Calculated properties

PBEsol+U+V (U and V by linear response) predicts that Li5Ti3O8 in F222 (element: Ti) has a largest magnetic moment on any atom calculated with PBEsol+U+V of 0.62 μ_B.
PBEsol+U+V (U and V by linear response) gives CoFeF6 in P2_1/c (element: Co) a largest magnetic moment on any atom calculated with PBEsol+U+V of 3.97 μ_B.